DFT results

Within r²SCAN+D4, AcAsTe (Pnma) is found to have a ΔE_f of -1.50 eV per atom.
Within r2SCAN, orthorhombic Pb3Sb (Cmcm) is found to have a ΔE_f of 0.03 eV per atom.
rhombohedral As2Ga2K2O7 (R-3m) was studied in r²SCAN+rVV10, where its ΔE_f equals -1.85 eV per atom.
trigonal EuLi2O2 (P-3m1) was studied in PBE, where its ΔE_f equals -2.14 eV per atom.
Within r²SCAN+U+rVV10, trigonal Cl6Rb2TiV (P-3m1) is found to have a ΔE_f of -1.98 eV per atom.
Within r2SCAN, tetragonal Cl5CuK2Pd (P4/mmm) is found to have a ΔE_f of -1.37 eV per atom.
In the lab, Na2BeCl4 (phase not stated) shows a formation enthalpy of -1324.2 kJ/mol (298 K). Within r2SCAN, Na2BeCl4 (Fddd) is found to have a ΔE_f of -1.90 eV per atom.
Within r²SCAN+rVV10, trigonal Ac2CeF2O4 (P-3m1) is found to have a ΔE_f of -3.99 eV per atom.
Within r²SCAN+U+rVV10, orthorhombic Br6CrMn2 (Pnnm) is found to have a ΔE_f of -1.11 eV per atom.
Within PBEsol, rhombohedral CaO6SrZr2 (R3) is found to have a ΔE_f of -3.36 eV per atom.
Within r²SCAN+rVV10, tetragonal CdCsSb (I41md) is found to have a ΔE_f of -0.40 eV per atom.
half-Heusler GaLiSi was studied in PBE, where its ΔE_f equals -0.17 eV per atom.